First-principles data

Calculations on VAsO4 (space group P21/c) with r2SCAN shifted to the HSE06 gap yield a refractive index at 589 nm (at 8° from a) of 1.95, a refractive index at 589 nm (along b) of 2.02 and a refractive index at 589 nm (nearly perpendicular to the ab plane) of 2.09.
Calculations on CrNiRuAl (space group F4̄3m) with DFT-r2SCAN yield an elastic constant (C11) of 282 GPa, an elastic constant (C12) of 168 GPa and an elastic constant (C44) of 144 GPa.
With DFT-r2SCAN, we obtain for the (121) surface of Co4Si (space group I4/m) (ending in Co4Si over Co4Si) an outer atoms move out from slab middle (Co) of -0.07 Å and an outer atoms move out from slab middle (Si) of 0.04 Å.
With r2SCAN with spin–orbit coupling, we obtain for CB electrons in potassium metaborate (KBO₂) (space group R3̄c) a Seebeck coefficient at 300 K (doping 1e+18 per cm³) of -426 μV/K, a Seebeck coefficient at 300 K (doping 1e+19 per cm³) of -233 μV/K and a Seebeck coefficient at 300 K (doping 1e+20 per cm³) of -80 μV/K.
Calculations on Mn₂Rh₃Ir₂ (space group C2/m) with DFT-r2SCAN yield a plasma frequency of 3.25 eV, a rms Fermi velocity of 2.54 ×10⁵ m/s, a resistivity times mean free path of 13.0 ×10⁻¹⁶ Ω m², a lowest plasma frequency of 2.65 eV, a highest plasma frequency of 3.52 eV and a resistivity times mean free path along best axis of 10.9 ×10⁻¹⁶ Ω m².
With DFT-r2SCAN, we obtain for Zr6Co2Ru (space group Immm) a nearest neighbours (Co–Co) of 2.41 Å, a nearest neighbours (Zr–Co) of 2.45 Å and a nearest neighbours (Zr–Ru) of 2.70 Å.
With DFT-r2SCAN, we obtain for BaAg₄As₂ (space group R3̄m) a bulk modulus of 64 GPa.
With r2SCAN+rVV10, we obtain for C₁₀H₁₈CoN₂O₈ (space group P2₁/c) an electron density of states mass of 6.5 m_e, an effective density of conduction states at 300 K of 4.1e+20 per cm³, a distance to the next conduction band of its spin of 0.00 eV, a distance to the conduction bottom of the other spin of 1.02 eV, a hole mass of 8.1 m_e and a hole density of states mass of 8.9 m_e.
With r2SCAN+rVV10, we obtain for Ru₃S₅F₂ (space group P2₁) a density of 5.70 g/cm³, an energy above competing phases of 41 meV/atom and a cohesive energy of 4.72 eV/atom.
Calculations on CaLa2Pd3 (space group P4/mmm) with DFT-r2SCAN (remark: metallic, and in good metals electrons carry most of the heat) yield a bulk over shear modulus of 3.17, a longitudinal sound speed of 3.49 km/s, a transverse sound speed of 1.65 km/s, a mean sound speed of 1.85 km/s, a Debye temperature of 192 K and a minimum lattice thermal conductivity of 0.46 W/(m K).
With DFT-r2SCAN, we obtain for amorphous Si₀.₃₉Al₀.₃₇La₀.₂₄O₀.₉₃₈N₀.₅₀₅ (remark: a learned potential made the glass) a formation energy of -2.500 eV/atom.
With r2SCAN shifted to the HSE06 gap, we obtain for Y₁₆Se₁₆F₁₅ (space group Pm) a refractive index at long wavelengths of 2.25, an electronic permittivity of 5.08 and a refractive index at 589 nm of 2.33.
Calculations on C₁₀H₁₀AuN₂O₂S₈ (space group P2₁/c) with r2SCAN+rVV10 yield a wavelength (dip in reflectance) of 540 nm and a reflectance (dip in reflectance) of 15 %.
Calculations on FeCoNi₆ (space group P4/mmm) with DFT-r2SCAN yield a colour CIELAB (L*) of 86, a colour CIELAB (a*) of 1, a colour CIELAB (b*) of 1 and a colour CIELAB (C*) of 1.
Calculations on NiCuAl2 (space group Fm-3m) with EAM (force field) yield a lowest optical phonon at the zone centre (negative if imaginary) of 152.3 cm⁻¹.
Calculations on IrRhZnGa (space group F-43m) (+3% biaxial strain in the (110) plane) with DFT-PBEsol yield a lowest optical phonon at the zone centre (negative if imaginary) of 138.2 cm⁻¹.